Calculations on C8H12Cu2O8P2 in P2_1/c with r²SCAN+rVV10 yield a hole effective mass along the b axis of 3.0 m0, an effective hole mass along the crystallographic c axis of 4.3 m0 and a m_h* normal to the bc plane of 9.2 m0.
Calculations on VO2F in P1 with r²SCAN yield an a-axis hole effective mass of 2.0 m0 and a hole effective mass at 26° from [1−11] of 34 m0.
With r²SCAN+U, we obtain for BaFe2O(BO3)2 in R32 an effective mass of holes in the a–b plane of 7.1 m0 and an effective hole mass along the crystallographic c axis of 27 m0.
With r²SCAN, we obtain for AcIrF7 in P21 a hole effective mass along the b axis of 8.6 m0.
With r²SCAN, we obtain for K3NbO(AsO4)2 in Pnma an effective hole mass along the crystallographic c axis of 17 m0 and a hole effective mass along the b axis of 18 m0.
Calculations on Ba2GeSe2S2 in P2_1/m with r²SCAN+rVV10 yield a hole effective mass along the b axis of 0.37 m0, a hole effective mass at 8° from [101] of 2.4 m0 and a hole effective mass at 7° from [10−1] of 3.3 m0.
Calculations on aluminum phosphate (AlPO4) in P-1 with r²SCAN yield a hole effective mass m_h* at 2° from [100] of 5.9 m0, a hole effective mass m_h* at 18° from [010] of 27 m0 and a hole mass 17° off the ab-plane normal of 49 m0.
With r²SCAN, we obtain for K4Mo2O6S2·3H2O in C2/c an a-axis hole effective mass of 12 m0 and a hole effective mass along the b axis of 15 m0.
Calculations on Rb3Li2VF9 in C2/m with r²SCAN+U yield an a-axis hole effective mass of 36 m0.
Calculations on indium(II) chloride (InCl2) in Pnna with r²SCAN+rVV10 yield an effective hole mass along the crystallographic c axis of 0.82 m0, an a-axis hole effective mass of 2.2 m0 and a hole effective mass along the b axis of 16 m0.
With r²SCAN, we obtain for LiPN2 in I-42d an effective mass of holes in the a–b plane of 1.5 m0 and an effective hole mass along the crystallographic c axis of 1.1 m0.
With r²SCAN, we obtain for Ag3MgF6 in P2_1/c an a-axis hole effective mass of 10 m0, a hole effective mass along the b axis of 13 m0 and an effective hole mass along the ab-plane normal of 43 m0.
With r²SCAN, we obtain for RbK2PuO5 in Immm a hole effective mass along the b axis of 5.7 m0, an effective hole mass along the crystallographic c axis of 6.7 m0 and an a-axis hole effective mass of 10 m0.
Calculations on Ba3CrN4 in Pbca with r²SCAN yield a hole effective mass along the b axis of 7.3 m0, an effective hole mass along the crystallographic c axis of 12 m0 and an a-axis hole effective mass of 21 m0.
With r²SCAN, we obtain for ordered Cs0.5K0.5C in Pnma a hole effective mass along the b axis of 1.7 m0, an a-axis hole effective mass of 3.8 m0 and an effective hole mass along the crystallographic c axis of 22 m0.
With r²SCAN+rVV10, we obtain for Ca3AsP in C2/c a hole effective mass at 18° from [101] of 0.55 m0, a hole effective mass at 18° from [10−1] of 1.5 m0 and a hole effective mass along the b axis of 2.0 m0.
Calculations on hexagonal lutetium manganite in P6_3cm with r²SCAN+U yield an effective mass of holes in the a–b plane of 4.5 m0 and an effective hole mass along the crystallographic c axis of 16 m0.
Calculations on Li4CaBi2 in R-3m with r²SCAN yield an effective mass of holes in the a–b plane of 0.26 m0 and an effective hole mass along the crystallographic c axis of 1.2 m0.
With r²SCAN+rVV10, we obtain for C11H10N4O3S2 in P-1 a hole effective mass m_h* at 16° from [100] of 5.2 m0 and a hole effective mass at 21° from [110] of 18 m0.
Calculations on strontium thioaluminate (SrAl2S4) in Cccm with r²SCAN yield a hole effective mass along the b axis of 0.62 m0, an a-axis hole effective mass of 1.6 m0 and an effective hole mass along the crystallographic c axis of 1.7 m0.
With r²SCAN+U, we obtain for KNa2CrO4 in I222 an a-axis hole effective mass of 6.0 m0 and an effective hole mass along the crystallographic c axis of 30 m0.
With r²SCAN, we obtain for strontium magnesium fluoride (SrMgF4) in P2_1 a hole effective mass m_h* at 2° from [100] of 3.5 m0.
With r²SCAN+U, we obtain for Fe2Mo3O8 in Cmc2_1 an a-axis hole effective mass of 12 m0 and a hole effective mass along the b axis of 15 m0.
Calculations on SrCaCu(PO4)2 in P-1 with r²SCAN yield a hole effective mass m_h* at 2° from [100] of 21 m0.
With r²SCAN+rVV10, we obtain for CsTlCdCl6 in P312 an effective mass of holes in the a–b plane of 7.2 m0 and an effective hole mass along the crystallographic c axis of 44 m0.
Calculations on Cs2Zn(SO4)2·6H2O Tutton's salt with r²SCAN yield a hole effective mass along the b axis of 17 m0, a hole effective mass at 2° from [101] of 24 m0 and a hole effective mass m_h* at 20° from [100] of 45 m0.
Calculations on ZnInGaSe3S in P1 with r²SCAN+rVV10 yield a hole effective mass at 16° from [1−1−1] of 0.56 m0, a hole effective mass at 15° from [1−11] of 0.86 m0 and a hole effective mass at 17° from [11−1] of 2.2 m0.
With r²SCAN+rVV10, we obtain for InICl2 in C2/m a hole effective mass at 4° from [101] of 0.84 m0, a hole effective mass along the b axis of 3.9 m0 and a hole effective mass at 4° from [10−1] of 8.6 m0.
With r²SCAN+rVV10, we obtain for C38H12F10N4 in P-1 a hole effective mass at 15° from [1−10] of 0.74 m0 and a hole effective mass m_h* at 20° from [100] of 3.3 m0.
Calculations on Y3IrO7 in P2_1/m with r²SCAN yield a hole effective mass along the b axis of 2.4 m0 and an effective hole mass along the crystallographic c axis of 5.3 m0.
With r²SCAN+rVV10, we obtain for PtB2S4O16 in P-1 an a-axis hole effective mass of 10 m0.
With r²SCAN+rVV10, we obtain for C14H34N4O4 in P-1 a hole effective mass m_h* at 4° from [010] of 19 m0.